Compound	Space group	System	Theory	Remark	Result
Ba2HOBr	P3m1, no. 156	-	r²SCAN+rVV10	-	modulus of elasticity in shear 17.9 GPa; Young modulus 46.6 GPa; Poisson's ratio (μ) 0.30; crystallographic density Dx 4.76 g/cm³; bulk modulus of elasticity 38.9 GPa; elastic anisotropy (universal index) 0.67
C4H4Li2O6	Cc, no. 9	-	r²SCAN+rVV10 and r²SCAN	-	C46 2.2 GPa
CuSrBaGe	-	thin film exposing the (11-20) face, about 9 Å thick, orientation given in the ordered crystal's axes, with calcium in place of the outermost barium	r²SCAN	-	valence band maximum below the vacuum level 3.0 eV
Zn3Cd2S4Te	R3m, no. 160	-	AM05	doubtful: it includes the strain energy of another functional's geometry	formation energy per atom -0.6 eV atom⁻¹
IrZr3	I-42m, no. 121	-	r²SCAN	-	bulk modulus K 126 GPa
Zr5Sc3	Pmm2, no. 25	-	r²SCAN	-	scandium 3d occupation number per atom 1.8; occupied Sc 3d band centre relative to EF -0.95 eV; zirconium 4d occupation number per atom 3.1; occupied Zr 4d band centre relative to EF -1.34 eV
C17H17FO2	P-1, no. 2	-	r²SCAN+rVV10 shifted to the HSE06 gap	-	photon energy at which the direct absorption coefficient reaches 1 μm⁻¹ 3.74 eV; calculated optical absorption onset relative to Eg 0.12 eV; photon energy at which the direct absorption coefficient reaches 10 μm⁻¹ 4.43 eV; direct absorption coefficient at 589 nm 0.00 per μm; η_max of an ideal 0.5 μm thick solar cell (direct transitions only) 0.5 %
PbSn4O9	C2	-	PBEsol	-	volume per atom 16 Å³ per atom
Nb2VSe9	P-1	-	r²SCAN+rVV10	the magnetic order is undecided	magnetization M 0.0 μ_B/atom
calcio-olivine (Ca2SiO4)	-	O 1s core-level photoemission	HSE06	-	EB measured from E_VBM 526.86 eV
Ta4AlP	P4/mcc	-	r²SCAN	-	C11 334 GPa; C12 162 GPa; C13 148 GPa; C33 306 GPa; C44 104 GPa; C66 122 GPa
InSmBa2Te5	Cmc2_1, no. 36	-	PBEsol	4f levels left out	calculated minimum direct band gap 0.60 eV
Mo2Ga4Al3	C2/m	-	r²SCAN	-	principal component of the electric field gradient at the molybdenum site 5.47 ×10²¹ V/m²; quadrupole asymmetry parameter for molybdenum 0.48; absolute value of the nuclear quadrupole coupling constant of molybdenum 2.91 MHz; Mo NQR frequency ν_NQR (highest line) 0.839 MHz
PdMgO3	R3c, no. 161	-	r²SCAN	-	volume per atom 10 Å³ per atom
IrGa7In6Cu14O28	P-3, no. 147	(10-10) surface	r²SCAN	-	valence band maximum below the vacuum level 4.5 eV
Ga3CuYb	C2/m, no. 12	-	r²SCAN	-	ytterbium 5d occupation number per atom 1.9; occupied Yb 5d band centre relative to EF -3.50 eV; ytterbium 4f occupation number per atom 13.7; occupied Yb 4f band centre relative to EF -0.34 eV; copper 3d occupation number per atom 9.7; occupied Cu 3d band centre relative to EF -3.59 eV